Calculated properties

- CaPt6B2 (space group P6/mmm, #191): PET-OMat-S (machine-learned potential) unit-cell volume 150.3 Å³, number of formula units Z 1
- CdZnHf4N3 (space group P3m1, #156): r2SCAN meta-GGA unit cell volume (Z = 1) 129.2 Å³
- Li2GaRhTi2O8 (space group P212121): r2SCAN+U cell volume 575.1 Å³, number of formula units Z 4, volume per atom 10.27 Å³
- Pb4TeSe3 (space group Pm-3m): DFT-LDA unit cell volume 231.5 Å³, number of formula units Z 1
- LaW2Ge2C (space group P4/mmm, #123): MS1 cell volume (Z = 1) 100.5 Å³, volume per atom 16.76 Å³
- C32H34 (space group P-1): r2SCAN+rVV10 volume of the conventional unit cell (Z = 1) 544.5 Å³
- Mg3Cd3S2Te4 (space group Cm): PET-OMat-S (machine-learned potential) cell volume (24 atoms) 749.3 Å³
- PtCuBe4 (space group F222, #22): r2SCAN meta-GGA cell volume 236.9 Å³, number of atoms in the cell 24
- SrPt3As (space group P4mm, #99): DFT (PBE) unit-cell volume 99.20 Å³, number of atoms in the cell 5
- thortveitite-type Sc2Ge2O7 (space group C2/m, #12): r2SCAN+rVV10 volume of the conventional unit cell (Z = 2) 272.1 Å³
- PdNi2Ge4 (space group R-3m, #166): GAM unit cell volume (hexagonal axes) 334.6 Å³, number of formula units Z 3
- Zr3Ag (space group Pm-3m, #221): r2SCAN meta-GGA volume of the conventional unit cell 85.10 Å³, number of formula units Z 1
- In2GaSb3 (space group P-3m1, #164): SevenNet-l3i5 (machine-learned potential) unit cell volume (6 atoms) 165.4 Å³, volume per atom 27.56 Å³
- Co3Ge (space group P6_3/mmc, #194): r2SCAN meta-GGA cell volume (8 atoms) 90.08 Å³, volume per atom 11.26 Å³
- hexagonal InGaO3: DFT-LDA unit cell volume 112.0 Å³, number of formula units Z 2
- SrAg2Sn2Te4 (space group R-3m, #166): r2SCAN meta-GGA unit cell volume (hexagonal axes, Z = 3) 840.8 Å³
- Cu5In2 (space group Cccm, #66): DFT (PBEsol) unit cell volume (28 atoms) 399.2 Å³, volume per atom 14.26 Å³
- CdZn5O6 (space group P3m1, #156): DFT (PBEsol) unit cell volume 149.3 Å³, number of formula units Z 1
- rock-salt TiC: r2SCAN meta-GGA conventional cell volume (Z = 4) 81.04 Å³
- Cu2GeS2Te (space group Cm, #8): MACE-MPA-0 (machine-learned potential) conventional cell volume (12 atoms) 258.1 Å³, volume per atom 21.51 Å³
- Pd6Ge2Si (space group P-6, #174): DFT (PBE) volume of the unit cell (Z = 1) 136.7 Å³, volume per atom 15.19 Å³
- BaGe2 (space group Pnma): r2SCAN meta-GGA cell volume V 735.4 Å³, number of formula units Z 8, volume per atom 30.64 Å³
- In2SiO3 (space group P1, #1): r2SCAN meta-GGA volume of the conventional unit cell (Z = 12) 1179 Å³
- InYSn2 (space group P4/mmm, #123): vdW-DF conventional cell volume (Z = 1) 110.9 Å³, volume per atom 27.73 Å³
- Zr4S2Se5Te (space group P3m1): BEEF-vdW unit cell volume 332.9 Å³, number of formula units Z 1
- cubic BaZrO3 (space group Pm-3m): vdW-DF3-opt1 volume of the unit cell (5 atoms) 73.73 Å³
- LiRu (space group P-6m2, #187): AM05 conventional cell volume (Z = 1) 26.20 Å³, volume per atom 13.10 Å³
- MgLuZn (space group P-62m, #189): rMS-RPBEl volume of the unit cell 194.8 Å³, number of atoms in the cell 9, volume per atom 21.64 Å³
- Ca8GaSn2 (space group C2/m, #12): r2SCAN meta-GGA unit-cell volume (Z = 2) 712.4 Å³
- Zr3Cu4Si6 (space group I4/mmm, #139): r2SCAN meta-GGA cell volume (26 atoms) 388.4 Å³
- SiGe (space group P3m1): PW91 unit-cell volume 175.1 Å³, number of formula units Z 4
- LuScAl4S8 (space group C2/m, #12): PET-MAD-S 1.6 (machine-learned potential) volume of the conventional unit cell 554.4 Å³, number of atoms in the cell 28